Computed values

Formula & Space group & experiment & Theory & Result \\
\hline
trigonal Mg2BaSb2 & P-3m1 & - & r2SCAN+rVV10 & vibrational entropy (50 K) 27.0 J/(mol K); vibrational entropy (100 K) 75.0 J/(mol K); vibrational entropy (200 K) 145.5 J/(mol K); vibrational entropy (298 K) 192.0 J/(mol K); vibrational entropy (600 K) 277.0 J/(mol K); vibrational entropy (1000 K) 340.0 J/(mol K) \\
orthorhombic Fe3CaO5 & Cmcm & - & r2SCAN+U & vibrational entropy (50 K) 6.3 J/(mol K); vibrational entropy (100 K) 34.2 J/(mol K); vibrational entropy (200 K) 108.0 J/(mol K); vibrational entropy (298 K) 172.8 J/(mol K); vibrational entropy (600 K) 311.4 J/(mol K); vibrational entropy (1000 K) 422.1 J/(mol K) \\
orthorhombic ZnCa & Cmcm & standard entropy = 66.6 J/(mol K) (δ, 298 K) & DFT-r2SCAN & vibrational entropy (50 K) 10.4 J/(mol K); vibrational entropy (100 K) 31.2 J/(mol K); vibrational entropy (200 K) 61.2 J/(mol K); vibrational entropy (298 K) 80.2 J/(mol K); vibrational entropy (600 K) 114.6 J/(mol K); vibrational entropy (1000 K) 139.8 J/(mol K) \\
thiospinel Rh2CoS4 & - & - & DFT-r2SCAN & vibrational entropy (50 K) 8.4 J/(mol K); vibrational entropy (100 K) 38.5 J/(mol K); vibrational entropy (200 K) 109.9 J/(mol K); vibrational entropy (298 K) 167.3 J/(mol K); vibrational entropy (600 K) 280.7 J/(mol K); vibrational entropy (1000 K) 368.2 J/(mol K) \\
orthorhombic potassium pentafluorobismuthate(III) (K2BiF5) & Pnma & - & DFT-r2SCAN & vibrational entropy (50 K) 32.0 J/(mol K); vibrational entropy (100 K) 92.0 J/(mol K); vibrational entropy (200 K) 192.8 J/(mol K); vibrational entropy (298 K) 263.2 J/(mol K); vibrational entropy (600 K) 396.8 J/(mol K); vibrational entropy (1000 K) 497.6 J/(mol K) \\
tetragonal bismuth(V) fluoride (BiF5) & I4/m & - & r2SCAN+rVV10 & vibrational entropy (50 K) 22.8 J/(mol K); vibrational entropy (100 K) 62.4 J/(mol K); vibrational entropy (200 K) 126.6 J/(mol K); vibrational entropy (298 K) 173.4 J/(mol K); vibrational entropy (600 K) 268.2 J/(mol K); vibrational entropy (1000 K) 342.6 J/(mol K) \\
monoclinic AgHfO5P & C2/c & - & DFT-r2SCAN & vibrational entropy (50 K) 26.4 J/(mol K); vibrational entropy (100 K) 63.2 J/(mol K); vibrational entropy (200 K) 128.0 J/(mol K); vibrational entropy (298 K) 180.0 J/(mol K); vibrational entropy (600 K) 292.8 J/(mol K); vibrational entropy (1000 K) 387.2 J/(mol K) \\
rhombohedral calcium monouranate (CaUO4) & R-3m & standard entropy = 121.1 J/(mol K) (298.15 K) & DFT-r2SCAN & vibrational entropy (50 K) 6.0 J/(mol K); vibrational entropy (100 K) 26.4 J/(mol K); vibrational entropy (200 K) 75.0 J/(mol K); vibrational entropy (298 K) 117.0 J/(mol K); vibrational entropy (600 K) 208.8 J/(mol K); vibrational entropy (1000 K) 282.0 J/(mol K) \\
monoclinic calcium dihydroxide (Ca(OH)2) & C2/c & Ca(OH)2 (portlandite, P-3m1): standard entropy = 83.4 J/(mol K) (298.15 K) & DFT-r2SCAN & vibrational entropy (50 K) 3.5 J/(mol K); vibrational entropy (100 K) 17.0 J/(mol K); vibrational entropy (200 K) 50.5 J/(mol K); vibrational entropy (298 K) 79.5 J/(mol K); vibrational entropy (600 K) 143.5 J/(mol K); vibrational entropy (1000 K) 196.0 J/(mol K) \\
monoclinic C2H3KS3 & P2_1/c & - & r2SCAN+rVV10 & vibrational entropy (50 K) 34.2 J/(mol K); vibrational entropy (100 K) 81.0 J/(mol K); vibrational entropy (200 K) 149.4 J/(mol K); vibrational entropy (298 K) 198.9 J/(mol K); vibrational entropy (600 K) 305.1 J/(mol K); vibrational entropy (1000 K) 396.9 J/(mol K) \\
monoclinic LaGeS3 & P2_1/c & - & DFT-r2SCAN & vibrational entropy (50 K) 18.5 J/(mol K); vibrational entropy (100 K) 55.5 J/(mol K); vibrational entropy (200 K) 116.5 J/(mol K); vibrational entropy (298 K) 160.0 J/(mol K); vibrational entropy (600 K) 242.5 J/(mol K); vibrational entropy (1000 K) 305.5 J/(mol K) \\
ZrCuGeAs & P4/nmm & - & DFT-r2SCAN & vibrational entropy (50 K) 9.6 J/(mol K); vibrational entropy (100 K) 40.0 J/(mol K); vibrational entropy (200 K) 93.6 J/(mol K); vibrational entropy (298 K) 130.4 J/(mol K); vibrational entropy (600 K) 198.0 J/(mol K); vibrational entropy (1000 K) 248.4 J/(mol K) \\
monoclinic SrCu(OH)4·H2O & P2/c & - & DFT-r2SCAN & vibrational entropy (50 K) 17 J/(mol K); vibrational entropy (100 K) 57 J/(mol K); vibrational entropy (200 K) 138 J/(mol K); vibrational entropy (298 K) 205 J/(mol K); vibrational entropy (600 K) 356 J/(mol K); vibrational entropy (1000 K) 486 J/(mol K) \\
monoclinic Ti2ScO5 & Cc & - & r2SCAN+U & vibrational entropy (100 K) 21.6 J/(mol K); vibrational entropy (200 K) 76.8 J/(mol K); vibrational entropy (298 K) 130.4 J/(mol K); vibrational entropy (600 K) 248.8 J/(mol K); vibrational entropy (1000 K) 346.4 J/(mol K) \\
wurtz-stannite CdAg2GeS4 & - & - & DFT-r2SCAN & vibrational entropy (50 K) 58.4 J/(mol K); vibrational entropy (100 K) 124.0 J/(mol K); vibrational entropy (200 K) 224.8 J/(mol K); vibrational entropy (298 K) 295.2 J/(mol K); vibrational entropy (600 K) 428.0 J/(mol K); vibrational entropy (1000 K) 528.8 J/(mol K) \\
hexagonal Tb2OSeF2 & P6_3/m & - & DFT-r2SCAN & vibrational entropy (50 K) 13.2 J/(mol K); vibrational entropy (100 K) 47.4 J/(mol K); vibrational entropy (200 K) 112.8 J/(mol K); vibrational entropy (298 K) 162.6 J/(mol K); vibrational entropy (600 K) 259.8 J/(mol K); vibrational entropy (1000 K) 334.8 J/(mol K) \\